Computed values

Within r²SCAN, Al<sub>3</sub>PSe<sub>3</sub> in Pmm2 is found to have a net magnetic moment of 0.00 μB/formula unit.

Y4In2O in I4/mmm was studied in r²SCAN, where its net magnetic moment per formula unit equals 0.00 μB.

L10 iron platinum in P4/mmm was studied in WC, where its total spin moment equals 3.18 μB per formula unit.

Within HSE06, BiIn<sub>7</sub>Ga<sub>16</sub>N<sub>24</sub> (bismuth indium gallium nitride) in Pm is found to have a net magnetic moment of 0.00 μB per formula unit.

Na6Mn2C2AsPO14 in Pm was studied in GGA-PBE (remark: another spin order may be lower), where its magnetic moment per formula unit equals 10.00 μB.

TlLuTe<sub>2</sub> (thallium lutetium telluride) in R-3m was studied in r2SCAN+rVV10, where its net moment equals 0.00 μB/formula unit.

Pb<sub>3</sub>SnTe<sub>4</sub> (lead tin telluride) in P4/mmm was studied in r2SCAN+rVV10, where its total spin moment per formula unit equals 0.00 μB.

ZrVSe<sub>4</sub> (zirconium vanadium selenide) in P4/mmm was studied in PW91 (remark: another spin order may be lower), where its net magnetic moment per formula unit equals 1.93 μB.